Formula	Symmetry	Functional	Result
InGaTe₂	R3̄m	PET-OMat-S (machine-learned potential)	conventional cell volume (hexagonal axes, 12 atoms) 345.8 Å³
TaWMo2C4	P3m1	DFT (PBEsol)	conventional cell volume 83.72 Å³; number of formula units Z 1
PtI₂Br₂	Cmmm	r2SCAN+rVV10	conventional cell volume 299.0 Å³; number of atoms in the cell 10
VAg₂	C2/m	PET-OMat-S (machine-learned potential)	conventional cell volume 203.1 Å³; number of formula units Z 4
tetragonal thallium indium telluride	-	r2SCAN+D3	conventional cell volume 530.6 Å³; number of atoms in the cell 16; volume per atom 33.16 Å³
PrCoAl4	Pmma	DFT (r2SCAN)	conventional cell volume 212.8 Å³; number of formula units Z 2
InSnSb	F4̄3m	PET-OMAD-S (machine-learned potential)	conventional cell volume 359.3 Å³; number of atoms in the cell 12; volume per atom 29.94 Å³
bcc argon	-	SevenNet-0+D3(BJ) (machine-learned potential)	conventional cell volume (2 atoms) 76.69 Å³; volume per atom 38.35 Å³